AgMo3 (Cmmm) / SevenNet-l3i5 (machine-learned potential) / unit cell volume 130.7 Å³ / number of atoms in the cell 8 / volume per atom 16.34 Å³
K₂LiAgTiS₄ (P1) / r²SCAN / unit cell volume 445.2 Å³ / number of atoms in the cell 18
La₅Cd₂Sn (I4/mcm) / HSE / conventional cell volume 1051 Å³ / number of formula units Z 4 / volume per atom 32.83 Å³
Sc₂Ga₄AlInO₁₂ (C2) / r²SCAN / unit cell volume 458.3 Å³ / number of formula units Z 2